DFT results

tetragonal Ba₂MgGa₃Al₄ (space group P4̄m2, #115), (112) surface, GaAl-terminated, with Ba₂MgGaAl₂ beneath / DFT (r2SCAN) / tensile surface stress averaged over directions: 1.1 N/m
monoclinic K₄Ti₃S₁₄ (space group C2/c, #15), (111̄) surface, K-terminated, with S beneath / DFT (r2SCAN) / tensile surface stress averaged over directions: 0.1 N/m